Calculated properties

Within r2SCAN, V_{Mg}⁰ (site 1 of 2) in tetragonal Mg2Y3 in P4/mmm, tetragonal (40-atom supercell, Y-rich conditions) is found to have a formation enthalpy of 1.50 eV.
Within PET-OMat-S (machine-learned potential), Au_{Y}⁰ in tetragonal YAuBi2 in P4/mmm, tetragonal (32 atoms per supercell, pure elements as reference) is found to have a formation enthalpy of 2.20 eV.
Within r2SCAN, V_{Sr}⁰ in tetragonal perovskite SrSnO3 (Sr-rich) (remark: Another defect let the crystal relax to a form that is 4 meV per atom lower, so the crystal is unstable at 0 K) is found to have a formation enthalpy of 9.96 eV.
V_{P}⁰ (site 1 of 4) in orthorhombic ordered AlP0.75As0.25 in Amm2, orthorhombic (32 atoms per supercell, pure elements as reference) was studied in r2SCAN, where its formation enthalpy equals 4.76 eV.
Within optB88-vdW, Hf_{i}⁰ in hexagonal Hf3GeN2 in P6_3/mmc, hexagonal (48 atoms per supercell, pure elements as reference) (remark: doubtful: it includes the strain energy of another functional's geometry) is found to have a formation enthalpy of 3.53 eV.
Nb_{Pd}⁰ in hexagonal NbPdGe in P-62m, hexagonal (27 atoms per supercell, pure elements as reference) was studied in SevenNet-0 (machine-learned potential), where its formation enthalpy equals 0.22 eV.
Within r2SCAN, Vac_{Ir}⁰ in orthorhombic V2IrB2 in Pnnm, orthorhombic (Ir-rich) is found to have a formation enthalpy of 2.73 eV.
Au_{Sb}⁰ (next to 2 Co) in rhombohedral Co3AuSb12 in R-3, rhombohedral (32 atoms per supercell, pure elements as reference) was studied in r2SCAN, where its formation enthalpy equals 0.78 eV.